Simulation summary

Q: What does r2SCAN+rVV10 give for tetragonal CdLiBN2 (#119)?
A: The direction-averaged hole mass m_h (harmonic mean) is 0.893 mₑ.

Task: estimate the rVV10 result for monoclinic C2H8N6NiS2 (#14) (pressure: 4 GPa) (remark: doubtful).
Answer: direction-averaged hole mass m_h (harmonic mean) 5.518 mₑ

Q: What does r2SCAN give for PbCd3Se4 (I-42m)?
A: The direction-averaged hole mass m_h (harmonic mean) is 0.877 mₑ.

Task: estimate the r2SCAN+D3(BJ) result for C3H6Cl6Si3 (P-1).
Answer: direction-averaged hole mass m_h (harmonic mean) 2.870 mₑ

Task: estimate the r2SCAN+rVV10 result for trigonal Sn3Br4I2 (#164) ((0001) plane strained biaxially by -2%).
Answer: direction-averaged hole mass m_h (harmonic mean) 1.257 mₑ, strain energy 2.858 meV atom⁻¹ and mean biaxial stress (tension positive) -0.627 GPa

Task: estimate the mBEEF result for HfZrTiS6 (Cm).
Answer: direction-averaged hole mass m_h (harmonic mean) 0.775 mₑ

Q: What does GLLB-SC give for orthorhombic Mg2Cd2STe2Se (#38)?
A: The direction-averaged hole mass m_h (harmonic mean) is 0.441 mₑ.

Task: estimate the r2SCAN result for hexagonal LaSH (#194) (remark: doubtful).
Answer: direction-averaged hole mass m_h (harmonic mean) 0.779 mₑ

Q: What does AM05 give for orthorhombic YBO2Se (#36) (remark: doubtful)?
A: The direction-averaged hole mass m_h (harmonic mean) is 0.701 mₑ.

Task: estimate the r2SCAN+SOC result for monoclinic C4H7I2NTe2 (#9) (remark: doubtful).
Answer: direction-averaged hole mass m_h (harmonic mean) 2.869 mₑ

Task: estimate the PBEsol result for monoclinic Al3Sc3PNO6 (#8).
Answer: direction-averaged hole mass m_h (harmonic mean) 1.143 mₑ and highest Γ-point phonon frequency of the simulation cell 701.5 cm⁻¹

Q: What does r2SCAN+D3(BJ) give for an ultrathin sheet of monoclinic Al3B5N5P3 (#8) (2-layer)?
A: The direction-averaged hole mass m_h (harmonic mean) is 0.308 mₑ.